{"compound": "CdSiP2", "space_group": "I-42d", "method": "r2SCAN meta-GGA", "static relative permittivity": 12.1}